Calculated properties

| Crystal | Symmetry | Functional | Compression modulus [GPa] |
|---|---|---|---|
| Zr6Fe7Al16 | Fm-3m | r²SCAN | 122 |